Computed values

formula  symmetry  method  result
Ca2ScMoO6  No. 12  MACE-MPA-0 (machine-learned potential)  volume of the unit cell 252.9 Å³; number of formula units Z 2; volume per atom 12.64 Å³
Sr2ZnTl2Sn  No. 8  r²SCAN  volume of the unit cell 347.3 Å³; number of atoms in the cell 12
NaPrS2  No. 70  PET-OMat-S (machine-learned potential)  volume of the unit cell 799.3 Å³; number of formula units Z 8; volume per atom 24.98 Å³
magnesium orthosilicate  No. 139  PBE+D3(BJ)  volume of the unit cell (Z = 2) 128.0 Å³; volume per atom 9.143 Å³
Sc3AlN  No. 221  r²SCAN  volume of the unit cell (5 atoms) 85.88 Å³
Hf6N2O  No. 162  TM  volume of the unit cell (Z = 1) 135.7 Å³
Bi2RuFeO6  P4/mmm  MACE-MPA-0 (machine-learned potential)  volume of the unit cell (Z = 1) 125.3 Å³
Cs5AuO2Te  No. 123  PBEsol+U  volume of the unit cell (9 atoms) 339.0 Å³